First-principles data

compound & symmetry & system & functional & remark & result & measured \\
\hline
PbAgSm & P63mc & - & HSE06 hybrid DFT & - & Seebeck coefficient S_a of the undoped material at 300 K -13 uV/K; Seebeck coefficient S_a of the undoped material at 600 K -21 uV/K; Seebeck coefficient S_a of the undoped material at 900 K -24 uV/K; undoped c-axis Seebeck coefficient at 300 K -21 uV/K; undoped c-axis Seebeck coefficient at 600 K -37 uV/K; undoped c-axis Seebeck coefficient at 900 K -46 uV/K & - \\
AlLaTe2 & Pm & T/K = 600 & r²SCAN+rVV10 & - & κ_ph 2.3 W/(m K); lattice thermal conductivity κ_pure of isotopically pure material 2.4 W/(m K); κ_lat (grain size 100 nm) 1.9 W/(m K); lattice component of thermal diffusivity 1.7 mm²/s; constant-volume heat capacity 1.40 MJ/(m³ K); specific-heat-weighted anharmonic phonon linewidth in percent of frequency 2.9 & - \\
BaYbMg3F10 & P21/c & - & r2SCAN meta-GGA & - & bulk elastic modulus 76 GPa & - \\
K2TaSCl5 & I4mm & - & HSE06+BSE & - & binding energy of the first direct exciton 1.733 eV; lowest bright exciton energy 2.394 eV & - \\
Zn2BaSi2 & I4/mmm & - & r2SCAN meta-GGA & - & electron-phonon resistivity at 300 K 23.0 μΩ cm & - \\
AgGa5S8 & P-42m & - & r2SCAN meta-GGA & - & n (E ⊥ c) 2.372; refractive index for light polarized along the c axis 2.375 & - \\
SnZrS3 & Pnma & hole self-trapping & r²SCAN+rVV10 & no self-trapped carrier was found & self-trapping energy E_ST 0.00 eV & - \\
amorphous HfO2-SiO2 (molar ratio 75:25) & - & - & r²SCAN+rVV10 & a learned potential made the glass & mass density (ρ) 7.561 g/cm3; E-modulus 131.420 GPa; ⟨CN_cation⟩ 5.705; average bond distance 2.017 Å; ΔE_f -3.518 eV/atom & - \\
LiGa(111) on top of RbLuO2(10-14) & - & - & r²SCAN+rVV10 & this method failed a lab check: work of separation & work of interfacial separation 0.88 J m⁻² & - \\
Ga3Pd4NiLa2 & P-4m2 & - & r2SCAN meta-GGA & - & magnitude of e²qQ/h at the Ni site 3.13 MHz; highest-frequency Ni NQR line 1.57 MHz & - \\
Ge3Pb3C4 & R3m & - & r2SCAN meta-GGA & - & calculated density 8.172 g/cm3; nearest-neighbor distance averaged over all atoms 2.227 Å; unit-cell edge length a 3.175 Å; c-axis lattice parameter 61.96 Å; average distance from the Pb site to its first coordination shell 2.361 Å & - \\
Bi2Zn2Ba & I4/mmm & - & HSE06 hybrid DFT & doubtful: it includes the strain energy of another functional's geometry & E_form -0.46 eV/atom & - \\
Tl2PuSbSe4 & P2/m & - & r²SCAN+rVV10 & - & mean Bader basin volume V_Bader of Tl 30.8 Å^3; mean Bader basin volume V_Bader of Pu 21.7 Å^3; mean Bader basin volume V_Bader of Sb 22.7 Å^3; mean Bader basin volume V_Bader of Se 31.8 Å^3 & - \\
Pd3CoSr4As4 & P63/mmc & double counting: fixed, bands: r2scan, kelvin: 600 & r²SCAN+DMFT at 600 K with a fixed double counting & - & magnetic-ion character at the poorer band edge in DMFT, set to 0 if gapless or if a wide band determines the gap 0.00 % & - \\
Fr2IF & P4/nmm & - & r²SCAN+rVV10 & - & I 5p PDOS per atom integrated over occupied states 5.7; barycentre of the filled part of the I 5p band referenced to the valence band edge E_v -0.21 eV; F 2p PDOS per atom integrated over occupied states 5.8; barycentre of the filled part of the F 2p band referenced to the valence band edge E_v -1.13 eV & - \\
monoclinic boron trisulfide & P21/c & - & r²SCANh & - & E_form -0.50 eV/atom & formation enthalpy -60.4 kcal/mol (298.15 K, crystalline) \\
C12H12Na2O14Rb2 & P-1 & - & r²SCAN+rVV10 & - & magnitude of e²qQ/h at the Na site 2.27 MHz; highest-frequency Na NQR line 1.16 MHz & - \\
Al7GaLa8O24 & Pm-3m & - & r2SCAN meta-GGA & - & dE_g/dP 10.2 meV/GPa; calculated volume deformation potential of the band gap a_V -2.14 eV; modulus of hydrostatic compression 211 GPa & - \\
NiFe4 & I4/m & - & r2SCAN meta-GGA & - & E_form -0.05 eV/atom & - \\
CdMg3Se4 & P-43m & - & HSE06 hybrid DFT & - & m_h* (harmonic average over directions) 0.468 m_0; mixing energy relative to CdSe and MgSe in the F-43m structure 0.750 meV atom⁻¹ & - \\
(21-30)-oriented Hg4AuSr surface & P-6 & - & r2SCAN meta-GGA & - & surface energy per unit area 0.40 J m⁻² & - \\
Zn4(P2S6)3 & C2/m & - & r²SCAN+rVV10 & - & monolayer thickness between outermost atomic centers 4.60 Å; basal spacing of the crystal 6.50 Å; nearest atom-pair distance across the interlayer gap 3.51 Å & - \\
ZrHf3O8 & Amm2 & ε_biax = +3% in the (001) plane, all other strains zero & DFT (PBEsol) & without LO-TO splitting & maximum zone-center phonon frequency (no LO-TO splitting) 631 cm^-1 & - \\
GaNb2Te4 & C2/m & - & r²SCAN+rVV10 & - & distance between the nearest niobium and tellurium atoms 2.76 Å; distance between the nearest gallium and tellurium atoms 3.05 Å & - \\
CoMo3Zr2 & P63/mmc & - & r2SCAN meta-GGA & - & highest spin moment in any atom-centred sphere 1.55 Bohr magnetons; energy difference E_non-AM − E_AM between the most stable non-altermagnetic and altermagnetic orders -81 meV per magnetic atom & - \\
GaIn3Mg & P-1 & - & r2SCAN meta-GGA & - & E_form -0.03 eV/atom & - \\
PtPb2 & Fm-3m & - & SCAN & - & electronic DOS in a window of about ±0.2 eV centered on the Fermi energy 0.445 states/eV per atom; mean magnitude of the group velocity on the Fermi surface 9.041 10⁵ m/s & - \\
cadmium gallium oxide spinel & - & - & r²SCAN+D3(BJ) & - & V/N 11.3 Å3/atom & - \\
TlLiRb2Te2 & Ibam & - & r²SCAN+rVV10 shifted to the HSE06 gap & - & n(0) 2.45; electronic dielectric constant 5.98; RI at 589 nm 2.88; double refraction at long wavelengths 0.186; birefringence at 589 nm 0.339; direct absorption onset at α = 1 μm⁻¹ 2.19 eV & - \\
BaHf(BO3)2 & R-3c & Si on B's site, in the growth that favours it most & r²SCAN with HSE06 band edges & - & charge-state +1 formation energy (E_F at the VB maximum) -1.66 eV; charge-state 0 formation energy (E_F at the VB maximum) 2.04 eV; charge-state -1 formation energy (E_F at the VB maximum) 6.20 eV & - \\
BaMn2O(PO4)2 & C2 & neutral O vacancy, site 2b at 0 0.68 0.5, O-rich & r²SCAN+U & - & change in total magnetic moment 2 Bohr magnetons & - \\
Al8Sb7P & F-43m & - & HSE06 hybrid DFT & - & calculated E_g 1.25 eV & - \\